O₆STe (space group R3̄) by PBE → unit cell volume (hexagonal axes) 247.4 Å³, number of atoms in the cell 24
ordered Cs₂.₅Na₀.₅As (space group P6₃/mmc) by r2SCAN+rVV10 → cell volume V 730.4 Å³, number of atoms in the cell 16, volume per atom 45.65 Å³
PbF₂ (lead(II) fluoride) (space group P6̄2m) by r2SCAN+rVV10 → conventional cell volume 137.3 Å³, number of formula units Z 3
cubic spinel cadmium stannate by PBE → unit cell volume (Z = 8) 812.3 Å³, volume per atom 14.50 Å³
KCo₂Zn₉ intermetallic (space group P6/mmm) by optB88-vdW → cell volume 213.7 Å³, number of atoms in the cell 12
AuCsPo (space group P6₃/mmc) by r2SCAN → unit cell volume 237.1 Å³, number of atoms in the cell 6
V2FeB2 (space group P4/mbm) by r2SCAN → unit cell volume (Z = 2) 93.70 Å³
TaWN₂ (tantalum tungsten nitride) (space group P6̄m2) by PBE → volume of the conventional unit cell (4 atoms) 42.72 Å³
Ra3SiO (space group Pnma) by r2SCAN+rVV10 → unit cell volume (Z = 4) 669.4 Å³
Ag₂O₁₁Te₄ (space group Pmmn) by r2SCAN → volume of the unit cell 486.5 Å³, number of formula units Z 2
SrPtGa3 (space group I4mm) by vdW-DF2 → unit-cell volume (Z = 2) 234.3 Å³, volume per atom 23.43 Å³
AlGa₇P₆Sb₂ (space group Pm) by MACE-MPA-0 (machine-learned potential) → unit cell volume (16 atoms) 368.5 Å³
ordered Sn₀.₇₅Si₀.₂₅O₂ (space group Cmmm) by rigid-ion Morse (force field) → cell volume V (24 atoms) 263.7 Å³, volume per atom 10.99 Å³
ScAuCdAl intermetallic (space group F4̄3m) by PBEsol → cell volume 292.5 Å³, number of atoms in the cell 16, volume per atom 18.28 Å³
B₃CaFeO₇ (space group Cmme) by PBE+U → conventional cell volume (Z = 4) 438.7 Å³
MgYAu₂Ga₂ intermetallic (space group P3̄m1) by rev-vdW-DF2 → unit cell volume 115.0 Å³, number of formula units Z 1
MoRh₂Al₃ intermetallic (space group P4/mmm) by r2SCAN → cell volume (6 atoms) 83.05 Å³
AlGa₂InN₂P₂ (space group Pmm2) by r2SCAN → unit cell volume 130.8 Å³, number of formula units Z 1
PbSi₇ (lead silicide) (space group Cmm2) by r2SCAN → unit cell volume (Z = 2) 373.9 Å³, volume per atom 23.37 Å³
AlCsF₄H₂KNa (space group I4̄m2) by r2SCAN+rVV10 → unit cell volume 288.0 Å³, number of atoms in the cell 20
TlAcSe2 (space group Fm-3m) by r2SCAN+rVV10 → cell volume 440.6 Å³, number of atoms in the cell 16, volume per atom 27.54 Å³
Ca₂CuO₈PbSi₂ (space group P3̄m1) by PBEsol → conventional cell volume (Z = 1) 168.4 Å³
LuLaTa₂O₈ (lutetium lanthanum tantalum oxide) (space group P2) by PBE → unit cell volume 159.7 Å³, number of atoms in the cell 12
CNVW (space group P3m1) by r2SCAN+SOC → volume of the unit cell (Z = 1) 38.28 Å³
RbMnBi intermetallic (space group P4/nmm) by WC (remark: not the ground state) → unit cell volume 196.7 Å³, number of atoms in the cell 6, volume per atom 32.79 Å³
O₈SrTe₂U (space group C2/m) by r2SCAN+rVV10 → cell volume 383.8 Å³, number of atoms in the cell 24
ZnSiN₂ (zinc silicon nitride) (space group R3m) by optB88-vdW → cell volume V (hexagonal axes) 129.8 Å³, number of formula units Z 3
Ti₄In₃ intermetallic (space group P6₃/m) by PBEsol → cell volume V (14 atoms) 258.8 Å³, volume per atom 18.49 Å³
AsBaCs₂SbSr (space group Pmm2) by r2SCAN → volume of the unit cell 283.8 Å³, number of atoms in the cell 6
MoRu₄Cu intermetallic (space group I422) by r2SCAN → unit cell volume 170.6 Å³, number of atoms in the cell 12, volume per atom 14.21 Å³
ordered CsCl₀.₅Br₀.₅ (space group P4/mmm) by PBEsol+D3(BJ) → unit cell volume 135.8 Å³, number of atoms in the cell 4
WMo3N4 (space group P-3m1) by r2SCAN → conventional cell volume (8 atoms) 80.08 Å³